Calculated properties

Compound	Space group	Case	Method	Remark	Result
Ba2HOBr	P3m1, #156	temp. 600 K	r²SCAN+rVV10	-	50% thermal conductivity accumulation frequency 51 cm^-1; 90% thermal conductivity accumulation frequency 91 cm^-1
IrLaC2	Cc, #9	-	r2SCAN	-	wavelength at the reflectance minimum 490 nm; dip reflectance 38 %
tungsten diphosphide (WP2)	C2/m, #12	Si dopant on a P site (8-fold site), 1-in-24 replacement	r2SCAN	-	mean density of states in a window of roughly ±0.4 eV centred on EF 0.308 states/eV per atom
Pt2PdNi6Ca3	R-3m, #166	-	r2SCAN	-	distance between the nearest nickel and platinum atoms 2.52 Å; distance between the nearest nickel and palladium atoms 2.61 Å; distance between the nearest calcium and nickel atoms 2.92 Å; distance between the nearest calcium and platinum atoms 2.92 Å
Co7CuCa4Sr4O24	Cm, #8	-	r²SCAN+U	-	Cu 3d orbital occupancy per atom 9.0; occupied Cu 3d band center relative to the Fermi level -3.14 eV; Co 3d orbital occupancy per atom 6.8; occupied Co 3d band center relative to the Fermi level -4.97 eV; O 2p orbital occupancy per atom 5.1; occupied O 2p band center relative to the Fermi level -2.49 eV
Ca6Te5	C2/m, #12	-	r²SCAN+rVV10	-	average phonon frequency of the Ca atoms 152 cm^-1; average phonon frequency of the Te atoms 93 cm^-1
Zn2SeS	P-4m2	-	G₀W₀@r²SCAN	-	calculated smallest vertical QP gap minus fundamental QP gap (G₀W₀ without e–h interaction) 0.00 eV
UNiBa2O6	Fm-3m, #225	temp. 300 K	r²SCAN+U	-	phononic part of the thermal conductivity 4.6 W/m·K; lattice thermal conductivity without isotope scattering 4.6 W/m·K; lattice thermal conductivity including grain-boundary scattering (100 nm grains) 3.7 W/m·K; lattice thermal diffusivity (D_lat) 1.9 mm²/s; volumetric heat capacity at constant volume 2.41 MJ/(m³ K); heat-capacity-weighted anharmonic linewidth (% of frequency) 2.5
(110) SnMg2GeN4 surface	Pmn21, #31	GeN-terminated, with MgN beneath, from the bulk band edges	HSE06	-	surface electron affinity 3.24 eV
Fe(100) [Im-3m]/SiS2(010) [Ibam] Schottky contact	-	-	r²SCAN+rVV10 with HSE06 band edges	this method failed a lab check: a barrier's change between two metals on one substrate	electron barrier height 2.31 eV; hole barrier height 1.57 eV
RbH2SeI	Pmma, #51	-	r²SCAN+rVV10	-	Rb 4p orbital occupancy per atom 6.0; barycentre of the filled part of the Rb 4p band referenced to the valence band edge Ev -9.91 eV; H 1s orbital occupancy per atom 0.7; barycentre of the filled part of the H 1s band referenced to the valence band edge Ev -4.62 eV; Se 4p orbital occupancy per atom 4.4; I 5p orbital occupancy per atom 5.7
GaIrMg	P-6m2, #187	-	r2SCAN	-	electronic density of states N(EF) with SO coupling 0.30 per eV per atom
HfMgN2	R-3m, #166	n-type carriers	r²SCAN + spin-orbit coupling	-	Seebeck coefficient at 300 K and a carrier concentration of 1e+18 cm⁻³ -491 μV/K; Seebeck coefficient at 300 K and a carrier concentration of 1e+19 cm⁻³ -295 μV/K; Seebeck coefficient at 300 K and a carrier concentration of 1e+20 cm⁻³ -122 μV/K; Seebeck coefficient at 300 K and a carrier concentration of 1e+21 cm⁻³ -31 μV/K
NbK2Te3O12	R-3m, #166	-	r2SCAN	-	distance between the nearest tellurium and oxygen atoms 1.93 Å; distance between the nearest niobium and oxygen atoms 1.98 Å; distance between the nearest potassium and oxygen atoms 3.13 Å
Au2Mg13	P-1, #2	-	r2SCAN	-	free-carrier plasma frequency 5.48 eV; Fermi velocity vF (rms) 8.34 ×10⁵ m/s; resistivity–mean free path product (ρλ) 14.6 ×10⁻¹⁶ Ω m²; minimum plasma frequency 4.80 eV; maximum plasma frequency 6.01 eV; ρλ along the most favorable axis 12.4 ×10⁻¹⁶ Ω m²
Ga2Se2S	Cm, #8	-	RS-DDH	-	calculated energy band gap 1.79 eV
NiIr4	I4/m	-	r2SCAN	-	Fermi-level density of states 1.01 per eV per atom
Zn5Ag6Cu	Immm, #71	-	r2SCAN	-	unscreened Drude ħω_p 8.80 eV; lowest unscreened intraband plasma energy over electric-field directions 8.40 eV; plasmonic quality factor −ε1/ε2 at 633 nm 3.2; solar absorptivity of the opaque material 15 %; visible transmittance T_vis at a film thickness of 10 nm 41 %; width of the photon-energy range with hyperbolic dispersion 0.00 eV
Y5C3P	Cmcm, #63	-	r2SCAN	-	V/N 19.3 Å³/atom
Ru2GaAl	Fm-3m	-	r2SCAN	-	ε1 at 633 nm -2.4; imaginary part of the dielectric function at 633 nm 3.4
RuMg3	Pmmn, #59	-	r2SCAN	-	free-carrier plasma frequency 2.85 eV; Fermi velocity vF (rms) 3.88 ×10⁵ m/s; resistivity–mean free path product (ρλ) 25.7 ×10⁻¹⁶ Ω m²; minimum plasma frequency 2.56 eV; maximum plasma frequency 3.06 eV; ρλ along the most favorable axis 22.6 ×10⁻¹⁶ Ω m²
(001) ZnAg2Ba6 surface	Fmmm, #69	-	r2SCAN	-	work function φ 2.37 eV
ZnRu6Ta5	Cmmm, #65	-	r2SCAN	-	reflectance at a wavelength of 450 nm 56 %; reflectance at a wavelength of 550 nm 52 %; reflectance at a wavelength of 633 nm 51 %; reflectance at a wavelength of 650 nm 51 %
YAuS2	R-3m	P on S's site, in the growth that favours it most	r²SCAN+rVV10 with HSE06 band edges	-	midgap formation energy 2.96 eV
AlOsMoLi	F-43m, #216	-2.4% isotropic strain within the (001) plane	r²SCAN+SOC	-	mean density of states in a window of roughly ±0.2 eV centred on EF 0.102 states/eV per atom; strain-induced change in total energy 13.51 meV per atom; average in-plane normal stress (+ tensile, − compressive) -6.487 GPa
CoNaRb2H6	Fm-3m, #225	-	r2SCAN	-	highest ν_NQR(H) 0.052 MHz
MgBeSe2	I-42d	-	r2SCAN	-	shear elastic modulus 30.1 GPa; Young's modulus E 77.8 GPa; lateral contraction ratio ν 0.29; crystallographic density Dx 3.72 g/cm3; K 62.2 GPa; universal anisotropy index (5G_V/GR + KV/KR − 6) 0.77
NpTlRbBr6	P-31c, #163	-	r²SCAN+U	-	distance to the convex hull 38 meV per atom; crystallographic density Dx 4.52 g/cm3
hexagonal gallium(II) sulfide	-	F dopant on a S site	HSE06	-	(+/0) charge transition level above the VBM 1.30 eV; donor ionization energy (+/0) 1.03 eV; acceptor ionization energy (0/-) 1.44 eV; (0/-) charge transition level below the CBM 0.89 eV
TiBa4N4	P-1, #2	-	r²SCAN shifted to the HSE06 gap	-	long-wavelength refractive index 2.60; ion-clamped dielectric constant 6.74; refractive index at 589 nm 3.02; zero-frequency electronic birefringence Δn(0) 0.146; refractive-index anisotropy at 589 nm 0.453; energy at which direct absorption first reaches 1 per micrometre 1.86 eV
VCoSi	Pnma	(101) surface, ending in VSi over V, from the bulk band edges	r2SCAN	-	surface electron affinity 4.18 eV
Bi2MgEu	I4/mmm, #139	-	WC	doubtful: the average over energy may be far from the value at the Fermi level itself, and can even change the other way	mean density of states in a window of roughly ±0.2 eV centred on EF 1.106 states/eV per atom; spin polarization near the Fermi level 87.96 %